DFT results

With DFT-PBEsol, we obtain for TaNbNi in Cmmm a cell volume of 181.2 Å³ and a number of formula units Z of 4.